Simulation summary

r²SCAN+rVV10 run on ZnAlPSe (Pmn21) finished: conventional cell volume (8 atoms) = 170.5 Å³
PBEsol run on BaSrZrTiO₆ (F4̄3m) finished: conventional cell volume = 529.4 Å³, number of formula units Z = 4
PBEsol run on CaPtGa₆ (P4/mmm) finished: conventional cell volume (8 atoms) = 150.8 Å³, volume per atom = 18.85 Å³
LDA run on cubic GaSb finished: conventional cell volume = 221.0 Å³, number of atoms in the cell = 8